{"compound": "cubic Al20Cr2U", "space_group": "Fd-3m, No. 227", "system": "(111) slab, outermost layer 3 Al, subsurface 3 Al and U and, on the other side, outermost layer 6 Al, subsurface 3 Al", "method": "DFT-r2SCAN", "avg. surface energy γs [J m⁻²]": 1.22, "isotropic part of the mean tensile surface stress [N/m]": 2.3}
{"compound": "orthorhombic MoZrN2", "space_group": "Pnma, No. 62", "method": "DFT-r2SCAN", "formation energy [eV atom⁻¹]": -1.28}
{"compound": "triclinic HfB2O5", "space_group": "P-1, No. 2", "method": "DFT-r2SCAN", "magnetization M [μB per atom]": 0.00}
{"compound": "Ba3MgTa2O9", "space_group": "P-3m1", "method": "DFT-r2SCAN", "maximum polar LO phonon wavenumber [cm^-1]": 813}
{"compound": "CsSnF3", "space_group": "Pnma", "system": "holes", "method": "r²SCAN with spin–orbit coupling", "maximum power factor per unit relaxation time (PF/τ) at room temperature [×10¹⁰ W/(m K² s)]": 10, "maximum power factor per unit relaxation time (PF/τ) at 600 K [×10¹⁰ W/(m K² s)]": 21, "maximum power factor per unit relaxation time (PF/τ) at 900 K [×10¹⁰ W/(m K² s)]": 29}
{"compound": "monoclinic LiAsO3", "space_group": "C2/c, No. 15", "method": "DFT-r2SCAN", "bulk modulus B [GPa]": 53}
{"compound": "B4PAsSb2", "space_group": "Pmm2", "method": "DFT-r2SCAN", "volumetric mass density [g/cm^3]": 5.344, "nearest-neighbor distance averaged over all atoms [Å]": 2.123, "unit-cell parameter a [Å]": 3.499, "b-axis length [Å]": 3.502, "c [Å]": 9.957, "mean B-site bond distance (CN = 4) [Å]": 2.150}
{"compound": "eulytine (Bi4Si3O12)", "method": "MS2", "formation energy [eV atom⁻¹]": -2.02}
{"compound": "tetragonal ZnCu2Au", "space_group": "I4/mmm, No. 139", "system": "(100) slab, 3.8 Å film", "method": "r²SCAN+SOC", "vacuum work function [eV]": 4.70}
{"compound": "monoclinic ZrHf3Sc4", "space_group": "C2/m, No. 12", "method": "DFT-r2SCAN", "Bader volume averaged over Sc sites [Å3]": 14.9, "Bader volume averaged over Hf sites [Å3]": 32.5, "Bader volume averaged over Zr sites [Å3]": 28.5}
{"compound": "orthorhombic AlZnHf", "space_group": "Imma, No. 74", "system": "(013) slab", "method": "DFT-r2SCAN", "surface energy σ [J m⁻²]": 1.89}
{"compound": "C14 Mn2Nb", "system": "(10-11) slab, outermost layer Nb, subsurface 2 Mn", "method": "DFT-r2SCAN", "vacuum work function [eV]": 4.03}
{"compound": "monoclinic TiCu2O4", "space_group": "C2/c, No. 15", "method": "r²SCAN+U+rVV10", "formation energy [eV atom⁻¹]": -1.83}
{"compound": "cubic Pt24Mn7K", "space_group": "Pm-3m, No. 221", "method": "DFT-r2SCAN", "highest magnetic moment on any atom [Bohr magnetons]": 4.08, "magnetic polarization J [T]": 0.77, "absolute DOS spin polarization at EF [%]": 15, "energy change from FM to the most stable non-FM ordering [meV per magnetic atom]": 6}
{"compound": "α-O", "space_group": "C2/m, No. 12", "system": "at 1.5 GPa", "method": "rVV10", "minimum optical phonon frequency ω_min at the Γ point (imaginary modes negative) [cm^-1]": 151.5}
{"compound": "tetragonal Zn4AgPt3La2", "space_group": "P-4m2, No. 115", "method": "DFT-r2SCAN", "width of the energy range where the principal components of Re ε differ in sign [eV]": 0.00, "average interband contribution to Im(ε) in the 800–2500 nm range": 43}
{"compound": "monoclinic GaIn2BiS6", "space_group": "P2_1/m, No. 11", "system": "Pb_Bi defect", "method": "r²SCAN+rVV10 with HSE06 band edges", "remark": "further charges may be stable", "(+3/+1) transition level above the valence band [eV]": 0.50, "(+3/+1) transition level below the conduction band [eV]": 2.22, "(+1/−1) transition level above the valence band [eV]": 0.53, "(+1/−1) transition level below the conduction band [eV]": 2.19}
{"compound": "α-GeSe", "space_group": "Pnma, No. 62", "method": "DFT-r2SCAN", "ε∞ (r2SCAN)": 12.68}
{"compound": "tetragonal TaTiGaO6", "space_group": "P4_2nm, No. 102", "method": "DFT-r2SCAN", "NLO coefficient d_powder [pm/V]": 3.01, "maximum SHG coefficient d for parallel pump and harmonic polarizations [pm/V]": 3.68, "Miller coefficient [pm/V]": 0.034}
{"compound": "YScNiRu", "space_group": "F-43m", "method": "DFT-r2SCAN", "unscreened intraband plasma energy [eV]": 3.98, "energy of the lowest plasmon mode [eV]": 12.25, "LSPR quality factor −ε′/ε″ (λ = 633 nm)": 0.25, "αs (opaque sample) [%]": 42, "visible transmittance T_vis at a film thickness of 10 nm [%]": 37, "average interband contribution to Im(ε) in the 800–2500 nm range": 45}
{"compound": "monoclinic Ag2GeSbTe4", "space_group": "P2/m, No. 10", "method": "r²SCAN+rVV10", "volume-normalized absorption cross section of a small nanosphere in water (400–700 nm) [μm²/μm³]": 6.5, "volume-normalized absorption cross section of a small nanosphere in water (700–1350 nm) [μm²/μm³]": 3.1}
{"compound": "WN(0001)/InGaO3(0001) interface", "method": "r²SCAN+rVV10", "shortest film–substrate distance [Å]": 1.69, "interface dipole [eV]": 0.34}
{"compound": "NpFeRh2", "space_group": "P4/mmm", "method": "DFT-r2SCAN", "mean atoms-in-molecules (AIM) charge on Np [e]": 1.19, "mean atoms-in-molecules (AIM) charge on Fe [e]": 0.34, "mean atoms-in-molecules (AIM) charge on Rh [e]": -0.76}
{"compound": "orthorhombic CuBiSe2", "space_group": "Pnma, No. 62", "method": "r²SCAN with spin–orbit coupling", "remark": "The undoped crystal's own electrons and holes change the coefficient by 10 μV/K or more up to 10¹⁹ per cm³ at 600 K and up to 10²⁰ at 900 K, and the second set's often at heavier doping and lower temperature too. Those values, of which some even have their sign reversed, hang on the gap, and on giving electrons and holes the same relaxation time. r2SCAN usually makes a gap too narrow", "intrinsic Seebeck coefficient along the c axis at room temperature [uV/K]": -473, "intrinsic Seebeck coefficient along the c axis at 600 K [uV/K]": -241, "intrinsic Seebeck coefficient along the c axis at 900 K [uV/K]": -136}